Computed values

Within r²SCAN+U, O8 P2 Rb2 U1 (No. 147) is found to have a C11 of 48.0 GPa, a C12 of 9.1 GPa, a C13 of 33.5 GPa, a C33 of 81.8 GPa, a C44 of 13.5 GPa and a C14 of 3.0 GPa.
Within r²SCAN+rVV10, K2 Mn1 Se2 (No. 72) is found to have a C11 of 36.4 GPa, a C12 of 21.6 GPa, a C13 of 17.3 GPa, a C22 of 46.8 GPa, a C23 of 10.1 GPa and a C33 of 53.9 GPa.
NdPdGe2 (Cmcm) was studied in r2SCAN, where its C44 equals 39.2 GPa, its C55 equals 37.3 GPa and its C66 equals 49.6 GPa.
Within r2SCAN, NaCuAsO4 (P21/c) is found to have a C11 of 110 GPa, a C12 of 50.0 GPa, a C13 of 44.8 GPa, a C22 of 187 GPa, a C23 of 92.6 GPa and a C33 of 171 GPa.
Within r²SCAN+rVV10, C13H6O4S5 (Cm) is found to have a C11 of 17.1 GPa, a C12 of 7.2 GPa, a C13 of 6.0 GPa, a C22 of 32.5 GPa, a C23 of 9.8 GPa and a C33 of 25.3 GPa.
Within r2SCAN, Cu3 O16 W4 Zn1 (No. 1) is found to have a C24 of -14.5 GPa, a C25 of -24.2 GPa, a C26 of -44.5 GPa, a C34 of -26.5 GPa, a C35 of -39.2 GPa and a C36 of -15.5 GPa.
Ag4 F7 Ni1 (No. 2) was studied in r²SCAN+U, where its C44 equals 6.8 GPa, its C55 equals 17.0 GPa, its C66 equals 24.1 GPa, its C14 equals -8.4 GPa, its C15 equals 18.7 GPa and its C16 equals -24.3 GPa.
Within r2SCAN, O8 Sm1 Tl1 W2 (No. 15) is found to have a C44 of 55.5 GPa, a C55 of 51.8 GPa, a C66 of 47.7 GPa, a C15 of -1.3 GPa, a C25 of 13.4 GPa and a C35 of 20.1 GPa.
C16H13ClOS (Cc) was studied in r²SCAN+rVV10, where its C46 equals 0.3 GPa.
Within r²SCAN+rVV10, C6H9F6NdO9 (No. 2) is found to have a C11 of 38.4 GPa, a C12 of 11.5 GPa, a C13 of 19.4 GPa, a C22 of 38.3 GPa, a C23 of 15.6 GPa and a C33 of 33.1 GPa.
Ca3 Ni4 Zn4 (No. 217) was studied in r2SCAN, where its C11 equals 117 GPa, its C12 equals 58.7 GPa and its C44 equals 32.1 GPa.
Co4 Ge2 Sc1 Sn4 (No. 121) was studied in r2SCAN, where its C11 equals 218 GPa, its C12 equals 63.9 GPa, its C13 equals 80.7 GPa, its C33 equals 248 GPa, its C44 equals 68.4 GPa and its C66 equals 31.3 GPa.